According to HSE12s, CaZn in Pm-3m has a volume of the conventional unit cell (Z = 1) of 52.16 Å³. At the r2SCAN meta-GGA level, BiSbTe3 in P21/m shows a cell volume (Z = 2) of 368.1 Å³ and a volume per atom of 36.81 Å³. At the r2SCAN+rVV10 level, K2Cd(SeCN)4·2H2O in C2/c shows a conventional cell volume (84 atoms) of 1518 Å³. At the MACE-MPA-0 (machine-learned potential) level, PbSnHfTiO6 in F-43m shows a unit cell volume of 532.1 Å³ and a number of atoms in the cell of 40. According to GGA-PBEsol, ZrHfFe4 in F-43m has a unit cell volume of 327.6 Å³ and a number of formula units Z of 4. According to r2SCAN meta-GGA, CsYBeF6 in P21/m has a unit-cell volume of 264.6 Å³ and a number of atoms in the cell of 18. At the PET-OMAD-S+D3(BJ) (machine-learned potential) level, InGa3Se4Te2 in Cm shows a conventional cell volume (20 atoms) of 519.1 Å³. According to PET-OMat-S (machine-learned potential), HfV2O4 in I41/amd has a cell volume V (28 atoms) of 308.8 Å³. According to PET-OMAD-S (machine-learned potential), Ca3NF3 in Pm-3m has a unit-cell volume of 107.5 Å³, a number of formula units Z of 1 and a volume per atom of 15.35 Å³. At the r2SCAN meta-GGA level, Ag3Sn2Si3P6 in I-43m shows a cell volume of 1127 Å³ and a number of formula units Z of 4. According to DFT-LDA, MgZnO2 in P3m1 has a volume of the unit cell of 46.53 Å³, a number of formula units Z of 1 and a volume per atom of 11.63 Å³. At the GGA-PBEsol level, Fe4CoNi3B4 in Amm2 shows a cell volume V of 205.4 Å³ and a number of atoms in the cell of 24. According to r2SCAN meta-GGA, Pt2PdAl in P4/mbm has a volume of the unit cell of 118.3 Å³, a number of formula units Z of 2 and a volume per atom of 14.79 Å³. At the r2SCAN meta-GGA level, Cr3Mn3In2 in P-4m2 shows a volume of the conventional unit cell (8 atoms) of 133.2 Å³. According to r2SCAN meta-GGA, LiSr4Si4N8F in P4nc has a unit cell volume of 477.7 Å³, a number of formula units Z of 2 and a volume per atom of 13.27 Å³. At the GGA-PBEsol level, rock-salt VC in Fm-3m shows a unit cell volume (8 atoms) of 69.91 Å³. According to r2SCAN meta-GGA, FeGeTe in C2/m has a conventional cell volume (24 atoms) of 663.6 Å³ and a volume per atom of 27.65 Å³. At the GGA-PBE level, LiBC5 in Amm2 shows a unit cell volume (14 atoms) of 130.3 Å³. According to HSE06 hybrid DFT, TiAs2O7 in P21/c has a unit-cell volume (40 atoms) of 566.8 Å³. At the GFN1-xTB (tight binding) level, ScB5P6 in Amm2 shows a unit cell volume (24 atoms) of 368.6 Å³ and a volume per atom of 15.36 Å³. According to r2SCAN+D3(BJ), CsLi5Bi2 in P3m1 has a unit cell volume of 223.8 Å³, a number of formula units Z of 1 and a volume per atom of 27.98 Å³. At the r2SCAN meta-GGA level, Ag2InAl in C2/m shows a conventional cell volume of 149.4 Å³, a number of formula units Z of 2 and a volume per atom of 18.68 Å³. According to r2SCAN meta-GGA, HfW2VC4 in P4/mmm has a unit-cell volume of 84.06 Å³ and a number of formula units Z of 1. At the r2SCAN meta-GGA level, ZrCu3Si2 in P4/nmm shows a volume of the conventional unit cell of 169.4 Å³ and a number of atoms in the cell of 12. At the r2SCAN meta-GGA level, TiPd3In in C2/m shows a unit cell volume (Z = 4) of 320.6 Å³ and a volume per atom of 16.03 Å³. According to r2SCAN meta-GGA, Ruddlesden-Popper SrLa2Al2O7 in I4/mmm has a volume of the conventional unit cell of 289.2 Å³ and a number of atoms in the cell of 24. According to CAM-B3LYP, GeO2 (germanium dioxide) in Ima2 has a cell volume V (24 atoms) of 482.0 Å³. According to r2SCAN+D3(BJ), W2Mo2S5Se3 in P3m1 has a unit cell volume of 226.2 Å³ and a number of atoms in the cell of 12. At the GGA-PBEsol level, Hf2Al in P63/mmc shows a volume of the unit cell of 115.8 Å³ and a number of atoms in the cell of 6. At the r2SCAN meta-GGA level, Mn2Cr5SbO12 in P-3m1 shows a volume of the unit cell (40 atoms) of 433.2 Å³. According to r2SCAN+rVV10, Lu5YO9 in P3m1 has a unit cell volume (15 atoms) of 190.3 Å³ and a volume per atom of 12.68 Å³. At the r2SCAN+rVV10 level, Sr2SCl2 in R-3m shows a volume of the conventional unit cell (hexagonal axes) of 443.7 Å³, a number of atoms in the cell of 15 and a volume per atom of 29.58 Å³.